First-principles data

Compound	Symmetry	Method	Result
Ca12MgZn6	Im-3	r²SCAN	(Vxx − Vyy)/Vzz at the Zn site 0.56; modulus of the zinc nuclear quadrupole coupling e²Qq/h 8.41 MHz; highest ν_NQR(Zn) 2.39 MHz
CoIr3	Pm-3m	r²SCAN	(Vxx − Vyy)/Vzz at the Co site 0.00; modulus of the cobalt nuclear quadrupole coupling e²Qq/h 5.01 MHz
Pb2Hg4O(NO3)6	Fd-3m	r²SCAN	(Vxx − Vyy)/Vzz at the Pb site 0.00
ordered Ba0.125Sr0.5Ca0.375	P4/mmm, No. 123	r²SCAN	(Vxx − Vyy)/Vzz at the Ba site 0.05; (Vxx − Vyy)/Vzz at the Sr site 0.08
BiAuPd6	P4/mmm, No. 123	r²SCAN	(Vxx − Vyy)/Vzz at the Bi site 0.00
YbCo4P12	Im-3	r²SCAN	(Vxx − Vyy)/Vzz at the P site 0.85
Sn3Pt2PdCe3	P-62m, No. 189	r²SCAN	(Vxx − Vyy)/Vzz at the Pd site 0.00; electric field gradient Vzz at Sn 10.0 ×10²¹ V/m²; (Vxx − Vyy)/Vzz at the Sn site 0.45